V2MoRu5 in Fmm2 by DFT-r2SCAN => calculated energy gap 0.0 eV
orthorhombic BaAl intermetallic in Cmcm by DFT-HSE06 => calculated energy gap 0.0 eV
GaHfHO3 in Pbca by DFT-r2SCAN => calculated energy gap 5.2 eV
tetragonal Pd₄CuAg₄ intermetallic in I4/mmm by DFT-r2SCAN => calculated energy gap 0.0 eV